Computed values

rev-vdW-DF2 predicts that cubic CuNe63 (Fm-3m, #225) has a unit cell volume of 5757 Å³ and a number of formula units Z of 4. EAM (force field) gives Mg4Ag3Au (Im-3m) a unit cell volume of 312.1 Å³ and a number of atoms in the cell of 16. r2SCAN predicts that orthorhombic S4SnZr (Cmmm, #65) has a unit cell volume (12 atoms) of 278.6 Å³. r²SCAN+rVV10 predicts that NH4K3I4 (I-43m) has a unit cell volume (24 atoms) of 615.8 Å³ and a volume per atom of 25.66 Å³. r2SCAN gives monoclinic B2Br3C3Ce6 (P2/m, #10) a unit cell volume of 307.6 Å³, a number of atoms in the cell of 14 and a volume per atom of 21.97 Å³. PBEsol gives rhombohedral In2Pd3Sc2 (R-3m, #166) a unit cell volume (hexagonal axes, 21 atoms) of 393.4 Å³. MACE-MPA-0 (machine-learned potential) gives trigonal ordered Ge0.125Si0.875C (P3m1, #156) a unit cell volume (16 atoms) of 172.7 Å³. PBEsol predicts that tetragonal zircon BiO4V has a unit cell volume (24 atoms) of 342.0 Å³. optB86b-vdW predicts that FeSb2O4 (P42/mbc) has a unit cell volume of 427.6 Å³ and a number of atoms in the cell of 28. r²SCAN+rVV10 gives trigonal BiTeY (P3m1, #156) a unit cell volume (Z = 3) of 304.8 Å³ and a volume per atom of 33.87 Å³. PBE gives monoclinic B4BeCo3 (Pm, #6) a unit cell volume (Z = 1) of 61.12 Å³ and a volume per atom of 7.640 Å³. MACE-MPA-0 (machine-learned potential) predicts that tetragonal AuGaHg2Te4 (I-42m, #121) has a unit cell volume (Z = 2) of 547.5 Å³ and a volume per atom of 34.22 Å³.